First-principles data

Formula	Space group	Theory	Remark	Result
cubic scandium zirconium nitride (Sc3ZrN4)	No. 221	r2SCAN meta-GGA	-	total spin moment per formula unit 0.00 μB
rhombohedral Cs2 N4 O3	No. 160	r²SCAN+rVV10	-	net moment per formula unit 0.00 μB
Co4PdSi5	P4/m	SOGGA	another spin order may be lower	total spin moment 0.97 μB/formula unit
MnZnP2O7	C2	HISS	another spin order may be lower	total spin moment 5.00 μB per formula unit